Formula  Symmetry  Method  Resistivity times mean free path along worst axis [×10⁻¹⁶ Ω m²]
AgIn5Ga2  Cmcm  r²SCAN  14.0